[scattering in proportion to the density of states in r2SCAN with spin-orbit coupling] HfMoTe₂SeS in P-3m1, temperature: 300, doping: 20: n-type Seebeck coefficient S (n = 10²⁰ cm⁻³, T = 300 K, scattering rate ∝ DOS) = -84 μV/K, thermopower at p = 10²⁰ cm⁻³ and T = 300 K with a scattering rate proportional to the density of states = -8 μV/K